crystal, method, calculated difference between the minimum direct gap and the fundamental band gap of the freestanding monolayer [eV], IP of the freestanding monolayer [eV], vacuum potential step across an isolated monolayer [eV], calculated ΔEg (free-standing 1L − bulk) [eV], isolated-layer net areal moment density m/A [μB per nm²]
ε-MoO3, r2SCAN+rVV10, 0.90, 8.86, 0.00, -0.11, 0